EAM (force field) predicts that L12 Ni<sub>3</sub>Fe has a volume of the unit cell (Z = 1) of 44.40 Å³.

DFT (LDA) gives Ni<sub>2</sub>CuAl intermetallic in Pmmm a volume of the unit cell (Z = 1) of 43.15 Å³.

GAM gives BaIrNiGa intermetallic in R3m a volume of the unit cell (hexagonal axes, 12 atoms) of 281.6 Å³ and a volume per atom of 23.46 Å³.

rVV10 gives Mo1 O4 S4 W3 in Pm a volume of the unit cell of 181.1 Å³ and a number of formula units Z of 1.

rMS-RPBEl predicts that the thallium cadmium rhodium chloride TlCdRhCl<sub>6</sub> in P312 has a volume of the unit cell of 280.9 Å³ and a number of formula units Z of 1.

PET-MAD-S 1.6+D3(BJ) (machine-learned potential) predicts that As1 In4 P2 Sb1 in Pmm2 has a volume of the unit cell (8 atoms) of 224.5 Å³.

DFT-PBE predicts that the holmium nickel boride Ho<sub>2</sub>NiB<sub>10</sub> in Pbam has a volume of the unit cell of 253.0 Å³, a number of atoms in the cell of 26 and a volume per atom of 9.730 Å³.

MACE-MPA-0 (machine-learned potential) predicts that Ge1 N8 Pb1 Si4 in I-4 has a volume of the unit cell (28 atoms) of 315.9 Å³.

r2SCAN+D4 predicts that P3N3Br6 in R3m has a volume of the unit cell (hexagonal axes) of 1066 Å³ and a number of atoms in the cell of 36.

DFT (LDA) predicts that the cadmium copper oxide CdCu<sub>4</sub>O<sub>5</sub> in I-4m2 has a volume of the unit cell (20 atoms) of 234.2 Å³ and a volume per atom of 11.71 Å³.

BLYP gives the cesium indium tungsten oxide CsInW<sub>2</sub>O<sub>8</sub> in P-3m1 a volume of the unit cell (Z = 1) of 272.6 Å³.

vdW-DF-C09 gives TaRu3 in P63/mmc a volume of the unit cell of 115.4 Å³ and a number of atoms in the cell of 8.

DFT (LDA) predicts that Br6 Ca1 K1 Na1 Sr1 in R3 has a volume of the unit cell (hexagonal axes) of 962.9 Å³, a number of formula units Z of 3 and a volume per atom of 32.10 Å³.

B3LYP gives L12 Zr<sub>3</sub>Al a volume of the unit cell (Z = 1) of 85.60 Å³.

MACE-MPA-0 (machine-learned potential) gives USn<sub>3</sub> intermetallic in P4/mmm a volume of the unit cell (4 atoms) of 100.7 Å³.

DFT-PBEsol predicts that Ca4 H1 I1 N2 in R-3m has a volume of the unit cell (hexagonal axes) of 450.0 Å³, a number of atoms in the cell of 24 and a volume per atom of 18.75 Å³.